Calculated properties

formula  symmetry  system  theory  remark  result
tetragonal CaZnIn$_5$  P4/mmm  -  r²SCAN  -  a 4.859 Å; lattice constant c 7.406 Å; crystallographic density D$_x$ 6.455 g/cc; mean nearest-neighbour distance 2.981 Å
cubic Fe$_3$Si  Pm$\bar{3}$m  -  r²SCAN  -  bulk modulus B$_0$ 169 GPa
rhombohedral Bi$_2$ScInO$_6$  R3  -  r²SCAN  signs depend on the cell's orientation  linear electro-optic coefficient r$_{33}$ 10.9 pm/V; linear electro-optic coefficient r$_{13}$ 9.93 pm/V; linear electro-optic coefficient r$_{51}$ 9.88 pm/V; linear electro-optic coefficient r$_{22}$ 4.38 pm/V; linear electro-optic coefficient r$_{11}$ -0.94 pm/V; linear electro-optic coefficient r$_{41}$ -0.63 pm/V
rhombohedral VNbMoP$_3$  R3  -  r²SCAN  -  mean atomic volume 14.6 Å^3/atom
orthorhombic TiNbMo$_6$  Amm2  -  r²SCAN  -  shear modulus 94.3 GPa; Young's modulus of elasticity 250 GPa; transverse contraction ratio 0.33; crystallographic density D$_x$ 9.38 g/cc; hydrostatic bulk modulus 239 GPa; Ranganathan–Ostoja-Starzewski anisotropy index 0.48
Ca2CuN2  I4/mmm  -  r²SCAN  -  average Ca Bader charge 1.46 e; average Cu Bader charge 0.28 e; average N Bader charge -1.60 e
Si–Al–O glass (27.9 at.% Si, 6.5 at.% Al and 65.6 at.% O)  -  -  r2SCAN+rVV10  a learned potential made the glass; this method failed its lab check; its conductivities tend to be low  thermal conductivity (Allen-Feldman, 300 K) 0.939 W/(m·K); thermal diffusivity α at 300 K 0.549 mm²/s
trigonal CsLuNb$_6$Cl$_{18}$  P$\bar{3}$1c  -  r2SCAN shifted to the HSE06 gap  -  ordinary refractive index at 589 nm 1.97; n$_c$(589 nm) 1.98
triclinic C$_{24}$H$_{18}$BrCo$_2$KO$_8$  P$\bar{1}$  -  r2SCAN+rVV10  -  shear modulus 7.9 GPa; Young's modulus of elasticity 20.6 GPa; transverse contraction ratio 0.31; crystallographic density D$_x$ 2.05 g/cc; hydrostatic bulk modulus 17.2 GPa; Ranganathan–Ostoja-Starzewski anisotropy index 3.5
orthorhombic Cr$_6$NiIr$_5$  Immm  -  r²SCAN  -  orbital-resolved DOS at E$_F$ for Cr 3d (eV⁻¹ per Cr atom) 1.12; orbital-resolved DOS at E$_F$ for Ni 3d (eV⁻¹ per Ni atom) 0.61; orbital-resolved DOS at E$_F$ for Ir 5d (eV⁻¹ per Ir atom) 0.83
UAl4  Imma  -  r²SCAN  -  highest spin moment in any atom-centred sphere 2.38 μB
monoclinic Ca$_3$Al$_2$(SO$_4$)(OH)$_2$F$_8$·2H$_2$O  C2/c  -  r²SCAN  -  m$_e$* at 25° from the ab-plane normal 0.55 mₑ; effective mass of electrons at an angle of 10° to [10$\bar{1}$] 0.57 mₑ; m$_e$* along b 0.58 mₑ
monoclinic ScTaS$_4$  C2/m  -  r2SCAN+rVV10  -  absolute value of eQV_zz/h at the tantalum nucleus 1395 MHz; highest nuclear quadrupole resonance frequency of tantalum 294 MHz
rhombohedral ordered Mg$_{0.4}$Hg$_{0.6}$Se$_{0.2}$Te$_{0.8}$  R3m  using the Mg$_2$Hg$_3$STe$_4$ cell parameters  r²SCAN  -  lowest optical phonon frequency at Γ (imaginary shown as negative) 14.99 cm-1
tetragonal ScNb$_2$Si  P4/mmm  using the ScNb$_2$Al cell parameters  HSE06  -  theoretical band gap E$_g$ 0.00 eV
rhombohedral NaNdS$_2$  R$\bar{3}$m  for T = 300 K  r²SCAN  -  a-axis lattice thermal conductivity 4.1 W/(m·K); lattice thermal conductivity along [010] 4.1 W/(m·K); κ$_{ph}$ ∥ c 1.8 W/(m·K)
trigonal Nb$_2$VAu$_9$  P$\bar{3}$m1  -  r²SCAN  -  mean atomic volume 17.8 Å^3/atom
Gd3NbO7  Cmcm  -  r2SCAN+rVV10  -  conduction-band effective mass 1.70 mₑ
orthorhombic Y$_3$O$_2$(SeO$_3$)$_2$Cl  Pnma  for T = 600 K  r²SCAN  -  a-axis lattice thermal conductivity 1.2 W/(m·K); lattice thermal conductivity along [010] 1.1 W/(m·K); κ$_{ph}$ ∥ c 1.1 W/(m·K)
orthorhombic V$_2$Rh$_3$Ir$_3$  Amm2  -  r²SCAN  -  DOS at E$_F$ with SOC 0.46 per eV per atom; cohesive energy with SOC 6.02 eV per atom
monoclinic SrGa$_2$I$_8$  C2/m  -  r2SCAN shifted to the HSE06 gap + SOC  -  direct optical absorption onset E$_{onset}$ at 1 μm⁻¹ 3.13 eV; theoretical optical absorption onset relative to E$_g$ 0.12 eV; direct optical absorption onset E$_{onset}$ at 10 μm⁻¹ 3.67 eV; direct absorption coefficient at 589 nm 0.00 per μm; photovoltaic efficiency limit of a 0.5 μm film from direct optical transitions 3.2 %
PrRh2Ge2  I4/mmm  -  r²SCAN  -  imaginary dielectric function ε$_2$ (interband only) at 0.5 eV 48; imaginary dielectric function ε$_2$ (interband only) at 0.75 eV 33; imaginary dielectric function ε$_2$ (interband only) at 1 eV 29; imaginary dielectric function ε$_2$ (interband only) at 1.25 eV 23; imaginary dielectric function ε$_2$ (interband only) at 1.5 eV 18; imaginary dielectric function ε$_2$ (interband only) at 2 eV 15
rhombohedral Ti$_4$Ni$_3$  R$\bar{3}$  -  r²SCAN  -  orbital-resolved DOS at E$_F$ for Ti 3d (eV⁻¹ per Ti atom) 0.82; orbital-resolved DOS at E$_F$ for Ni 3d (eV⁻¹ per Ni atom) 0.40
MgFeRh14  P4/mmm  -  r²SCAN  -  Fe 3d electron count per atom (filled states) 6.4; E$_F$-referenced center of mass of the occupied Fe 3d partial DOS -3.66 eV; Rh 4d electron count per atom (filled states) 8.2; E$_F$-referenced center of mass of the occupied Rh 4d partial DOS -2.95 eV